Computed values

[r2SCAN+rVV10, averaged at 300 K] hexagonal yttrium indium oxide (No. 185): average hole effective mass = 2.48 m_0
[r2SCAN, without spin-orbit coupling, averaged at 300 K, over all directions] monoclinic Tl₂Ge₂O₇ (No. 14): average hole effective mass = 2.49 m_0
[r2SCAN+rVV10, averaged at 300 K] orthorhombic InScSe₃ (No. 36): average hole effective mass = 0.64 m_0